First-principles data

monoclinic Al<sub>2</sub>Si<sub>2</sub>O<sub>7</sub> (No. 15), substitutional nitrogen impurity at the oxygen site (N<sub>O</sub>), Wyck. 8f, x/a = 0.22, y/b = 0.27, z/c = 0.37 by r2SCAN with HSE06 band edges (remark: further charges may be stable) => ZPL energy for electron capture by the 0 charge state 4.21 eV, relaxation energy for electron capture in charge state 0 1.38 eV, mean energy of the phonons coupled to electron capture by a center of charge 0 90 meV, Huang–Rhys factor (lower bound) for electron capture in the 0 charge state 15.3, classical energy barrier to non-radiative electron capture by the defect in charge state 0 1.45 eV, peak photon energy emitted if electron capture by the 0 charge state is radiative 2.83 eV
tetragonal BiCoIrO<sub>6</sub> (No. 102) by r2SCAN+U => iridium 5d occupation number per atom 6.3, normalized first moment of the occupied Ir 5d projected density of states about the VBM -4.28 eV, oxygen 2p occupation number per atom 4.9, normalized first moment of the occupied O 2p projected density of states about the VBM -3.61 eV
monoclinic Ba<sub>3</sub>SrIr (No. 9) by r2SCAN+rVV10 => saturation magnetization 0.012 T, Fermi-level spin polarization 1 %
tetragonal Ba<sub>5</sub>Sr<sub>2</sub>MgZn<sub>2</sub> (No. 127) by r2SCAN => total magnetic moment per atom 0.00 μB per atom
tetragonal Ce<sub>3</sub>PdIn<sub>11</sub> (No. 123) by r2SCAN => maximum sphere-projected spin moment 0.98 Bohr magnetons
orthorhombic magnesium silicon nitride, wavelength: 248, thickness: 2000, diameter: 80, bias: 5, gap: HSE06, bands: semilocal, hole mobility: 5 by a device simulation on DFT inputs (remark: with an input set by hand) => mobility μ<sub>p</sub> of holes in the photodiode material 5.0 cm²/(V s)
Pm-3n W(110) on P-4m2 CdZnTe2(112) [zincblende (110)] by r2SCAN+rVV10 => shortest distance across the interface 2.65 angstrom, interface dipole potential step ΔV 0.26 eV
amorphous In<sub>0.68</sub>Ge<sub>0.19</sub>Zn<sub>0.13</sub>O<sub>1.53</sub> by r2SCAN+rVV10 (remark: a learned potential made the glass; this method failed its lab check; its conductivities tend to be low) => 600 K thermal conductivity by the Allen-Feldman (AF) method 0.827 W/mK